Simulation summary

Crystal  Case  Theory  (+1/0) CTL above the VBM [eV]  (+1/0) CTL below the CBM [eV]
calcite-type scandium borate  Zr_{Sc}  hybrid DFT (HSE06)  5.35  0.95